Simulation summary

When trigonal C1 Zn1 (P3̄m1) is calculated with r2SCAN+rVV10, the cell volume is 50.92 Å³, the number of formula units Z is 2 and the volume per atom is 12.73 Å³.
We ran r2SCAN+D3(BJ) on trigonal Hf1 Mo2 S8 (P3̄m1) and found that its cell volume (11 atoms) is 273.6 Å³ and its volume per atom is 24.88 Å³.
We ran rVV10 on monoclinic Hf4 S4 Se6 Zr1 (Cm) and found that its cell volume is 741.1 Å³ and its number of formula units Z is 2.
We ran r²SCAN on trigonal Ga1 N6 Sc2 Y3 (P3m1) and found that its cell volume (Z = 1) is 152.3 Å³.
When tetragonal Al2 In1 Ti3 (P4/mmm) is calculated with PET-OMAD-S (machine-learned potential), the cell volume (Z = 1) is 100.1 Å³.
We ran r²SCAN on monoclinic In1 Sc1 Te2 (C2/m) and found that its cell volume is 246.9 Å³, its number of formula units Z is 2 and its volume per atom is 30.87 Å³.
We ran HSE on orthorhombic Ca1 Mg7 O8 (Fmmm) and found that its cell volume is 632.3 Å³, its number of atoms in the cell is 64 and its volume per atom is 9.880 Å³.
We ran DFT-LDA on monoclinic Bi1 Sb1 (P2₁/m) and found that its cell volume is 128.7 Å³ and its number of atoms in the cell is 4.
When rhombohedral Cd1 S2 Zn1 (R3m) is calculated with vdW-DF-C09, the cell volume (hexagonal axes) is 535.3 Å³ and the number of atoms in the cell is 24.
When monoclinic Cd1 Te2 Zn1 (Cm) is calculated with r²SCAN, the cell volume is 507.9 Å³, the number of atoms in the cell is 16 and the volume per atom is 31.74 Å³.
We ran GGA-PBEsol on monoclinic Al2 Ga2 N5 Y1 (Cm) and found that its cell volume is 198.5 Å³ and its number of formula units Z is 2.
When Pb3SnZr2O9 (Cmmm) is calculated with r²SCAN, the cell volume (Z = 2) is 425.4 Å³.
We ran GGA-PBEsol on orthorhombic Al1 C4 Hf2 Ti1 (Pmmm) and found that its cell volume (8 atoms) is 89.52 Å³.
When trigonal B1 C1 P1 Si1 (P3m1) is calculated with r²SCAN, the cell volume (Z = 1) is 44.96 Å³.
When MgCdGe2As4 (I-4) is calculated with r2SCAN+rVV10, the cell volume (16 atoms) is 394.4 Å³.
We ran RPBE on Ni3Sn-type LaAl₃ (P6₃/mmc) and found that its cell volume is 183.3 Å³ and its number of atoms in the cell is 8.